DFT (r2SCAN) gives lithium mercury sulfide (Li2HgS2) [C2/m, monoclinic] a theoretical least direct gap of 3.01 eV and a theoretical band gap with spin-orbit coupling of 2.75 eV.